DFT results

Within r2SCAN+rVV10, C11H11FO2 (P21) is found to have an elastic constant (C44) of 5.3 GPa, an elastic constant (C55) of 6.4 GPa, an elastic constant (C66) of 7.4 GPa, an elastic constant (C15) of -0.7 GPa, an elastic constant (C25) of 1.2 GPa and an elastic constant (C35) of -2.6 GPa.
Tl4S3 (P21/c) was studied in r2SCAN+rVV10, where its elastic constant (C46) equals -0.6 GPa.
BaCoRuO6 (P312) was studied in r2SCAN+U, where its elastic constant (C11) equals 214 GPa, its elastic constant (C12) equals 112 GPa, its elastic constant (C13) equals 55.6 GPa, its elastic constant (C33) equals 113 GPa, its elastic constant (C44) equals 33.8 GPa and its elastic constant (C15) equals -17.7 GPa.
Ho2Mo2C3 (C2/m) was studied in r2SCAN, where its elastic constant (C44) equals 106 GPa, its elastic constant (C55) equals 113 GPa, its elastic constant (C66) equals 119 GPa, its elastic constant (C15) equals 25.7 GPa, its elastic constant (C25) equals 3.3 GPa and its elastic constant (C35) equals 52.4 GPa.
Zr4Pt2N (Fd-3m) was studied in r2SCAN, where its elastic constant (C11) equals 320 GPa, its elastic constant (C12) equals 114 GPa and its elastic constant (C44) equals 64.3 GPa.
Bi4FeS7 (C2/m) was studied in r2SCAN, where its elastic constant (C11) equals 66.2 GPa, its elastic constant (C12) equals 28.1 GPa, its elastic constant (C13) equals 21.4 GPa, its elastic constant (C22) equals 97.4 GPa, its elastic constant (C23) equals 15.7 GPa and its elastic constant (C33) equals 58.3 GPa.
Ba3Rh3In (Cmcm) was studied in r2SCAN, where its elastic constant (C11) equals 86.2 GPa, its elastic constant (C12) equals 35.8 GPa, its elastic constant (C13) equals 38.4 GPa, its elastic constant (C22) equals 59.0 GPa, its elastic constant (C23) equals 36.3 GPa and its elastic constant (C33) equals 74.9 GPa.
Y4AlN3 (P63/mmc) was studied in r2SCAN, where its elastic constant (C11) equals 237 GPa, its elastic constant (C12) equals 69.0 GPa, its elastic constant (C13) equals 58.8 GPa, its elastic constant (C33) equals 231 GPa and its elastic constant (C44) equals 78.4 GPa.
Within r2SCAN, YMg5Ni (Cmcm) is found to have an elastic constant (C11) of 62.7 GPa, an elastic constant (C12) of 47.9 GPa, an elastic constant (C13) of 51.0 GPa, an elastic constant (C22) of 76.4 GPa, an elastic constant (C23) of 31.4 GPa and an elastic constant (C33) of 61.9 GPa.
Within r2SCAN+rVV10, C20H22N4O6 (P-1) is found to have an elastic constant (C24) of -2.5 GPa, an elastic constant (C25) of 1.6 GPa, an elastic constant (C26) of -2.3 GPa, an elastic constant (C34) of -5.5 GPa, an elastic constant (C35) of -6.3 GPa and an elastic constant (C36) of 1.1 GPa.
LaCu2In2 (C2/m) was studied in r2SCAN, where its elastic constant (C44) equals 52.1 GPa, its elastic constant (C55) equals 36.3 GPa, its elastic constant (C66) equals 8.0 GPa, its elastic constant (C15) equals -6.2 GPa, its elastic constant (C25) equals 8.2 GPa and its elastic constant (C35) equals -18.3 GPa.
Within r2SCAN, VCr4Ga (C2/m) is found to have an elastic constant (C11) of 216 GPa, an elastic constant (C12) of 39.9 GPa, an elastic constant (C13) of 57.4 GPa, an elastic constant (C22) of 221 GPa, an elastic constant (C23) of 57.3 GPa and an elastic constant (C33) of 260 GPa.
Within r2SCAN+U, CsCoCl3·2H2O (Pcca) is found to have an elastic constant (C11) of 61.1 GPa, an elastic constant (C12) of 11.0 GPa, an elastic constant (C13) of 16.2 GPa, an elastic constant (C22) of 28.6 GPa, an elastic constant (C23) of 8.7 GPa and an elastic constant (C33) of 38.1 GPa.
Within r2SCAN, TiPt5 (Cmmm) is found to have an elastic constant (C44) of 93.6 GPa, an elastic constant (C55) of 131 GPa and an elastic constant (C66) of 121 GPa.
Within r2SCAN, AgZn6In (Pmm2) is found to have an elastic constant (C11) of 65.6 GPa, an elastic constant (C12) of 73.3 GPa, an elastic constant (C13) of 78.5 GPa, an elastic constant (C22) of 116 GPa, an elastic constant (C23) of 63.9 GPa and an elastic constant (C33) of 126 GPa.
Within r2SCAN, Sc2Ta3C4 (C2/m) is found to have an elastic constant (C11) of 422 GPa, an elastic constant (C12) of 119 GPa, an elastic constant (C13) of 116 GPa, an elastic constant (C22) of 478 GPa, an elastic constant (C23) of 94.0 GPa and an elastic constant (C33) of 376 GPa.
Mn7CrO16 (P2/m) was studied in r2SCAN+U, where its elastic constant (C44) equals 93.1 GPa, its elastic constant (C55) equals 93.7 GPa, its elastic constant (C66) equals 47.9 GPa, its elastic constant (C15) equals -2.0 GPa, its elastic constant (C25) equals -1.2 GPa and its elastic constant (C35) equals -1.1 GPa.
Lu2AlSi2 (Immm) was studied in r2SCAN, where its elastic constant (C44) equals 70.0 GPa, its elastic constant (C55) equals 94.7 GPa and its elastic constant (C66) equals 69.2 GPa.
Cu2Au4AlSb (R-3m) was studied in r2SCAN (remark: elastically unstable), where its elastic constant (C11) equals 179 GPa, its elastic constant (C12) equals 103 GPa, its elastic constant (C13) equals 90.5 GPa, its elastic constant (C33) equals 106 GPa, its elastic constant (C44) equals 11.7 GPa and its elastic constant (C14) equals -22.8 GPa.
Within r2SCAN, PdSnF6 (P-31c) is found to have an elastic constant (C11) of 58.0 GPa, an elastic constant (C12) of 23.7 GPa, an elastic constant (C13) of 35.6 GPa, an elastic constant (C33) of 79.4 GPa, an elastic constant (C44) of 40.4 GPa and an elastic constant (C15) of -7.8 GPa.
Y5SbTe5 (C2/m) was studied in r2SCAN+rVV10, where its elastic constant (C46) equals -0.2 GPa.
Mn2FeInN (P4/mmm) was studied in r2SCAN, where its elastic constant (C11) equals 193 GPa, its elastic constant (C12) equals 66.1 GPa, its elastic constant (C13) equals 91.7 GPa, its elastic constant (C33) equals 208 GPa, its elastic constant (C44) equals 84.5 GPa and its elastic constant (C66) equals 72.7 GPa.
Within r2SCAN, Ga7AlO12 (P-1) is found to have an elastic constant (C24) of 25.7 GPa, an elastic constant (C25) of 7.9 GPa, an elastic constant (C26) of 18.4 GPa, an elastic constant (C34) of -2.9 GPa, an elastic constant (C35) of -11.0 GPa and an elastic constant (C36) of -16.5 GPa.
Ca2RhNbO6 (P21/c) was studied in r2SCAN, where its elastic constant (C46) equals -5.7 GPa.
PtScF6 (P-1) was studied in r2SCAN, where its elastic constant (C11) equals 49.9 GPa, its elastic constant (C12) equals -2.4 GPa, its elastic constant (C13) equals 25.3 GPa, its elastic constant (C22) equals 40.6 GPa, its elastic constant (C23) equals 25.5 GPa and its elastic constant (C33) equals 68.1 GPa.
Within r2SCAN, NiZnGa4 (I4/mcm) is found to have an elastic constant (C11) of 161 GPa, an elastic constant (C12) of 50.2 GPa, an elastic constant (C13) of 67.0 GPa, an elastic constant (C33) of 189 GPa, an elastic constant (C44) of 27.1 GPa and an elastic constant (C66) of 44.4 GPa.
Within r2SCAN, Sc2CrFeSi2C (Cm) is found to have an elastic constant (C11) of 259 GPa, an elastic constant (C12) of 105 GPa, an elastic constant (C13) of 65.3 GPa, an elastic constant (C22) of 199 GPa, an elastic constant (C23) of 115 GPa and an elastic constant (C33) of 228 GPa.
Within r2SCAN, Sr2AuAl3 (Fmmm) is found to have an elastic constant (C44) of 34.6 GPa, an elastic constant (C55) of 28.8 GPa and an elastic constant (C66) of 26.2 GPa.
Within r2SCAN+rVV10, C11H9FN2O2 (P-1) is found to have an elastic constant (C44) of 7.5 GPa, an elastic constant (C55) of 10.9 GPa, an elastic constant (C66) of 11.4 GPa, an elastic constant (C14) of 0.2 GPa, an elastic constant (C15) of -2.3 GPa and an elastic constant (C16) of -4.8 GPa.
Within r2SCAN+U, Sm2NiMnO6 (P21/c) is found to have an elastic constant (C44) of 109 GPa, an elastic constant (C55) of 90.3 GPa, an elastic constant (C66) of 96.3 GPa, an elastic constant (C15) of 0.7 GPa, an elastic constant (C25) of -8.2 GPa and an elastic constant (C35) of 9.6 GPa.
MgGa12Al6 (R-3) was studied in r2SCAN, where its elastic constant (C11) equals 81.4 GPa, its elastic constant (C12) equals 57.8 GPa, its elastic constant (C13) equals 58.3 GPa, its elastic constant (C33) equals 83.1 GPa, its elastic constant (C44) equals 7.7 GPa and its elastic constant (C14) equals 0.7 GPa.
Within r2SCAN, La4InGe2 (I-42d) is found to have an elastic constant (C11) of 80.6 GPa, an elastic constant (C12) of 28.0 GPa, an elastic constant (C13) of 28.3 GPa, an elastic constant (C33) of 97.5 GPa, an elastic constant (C44) of 19.8 GPa and an elastic constant (C66) of 4.9 GPa.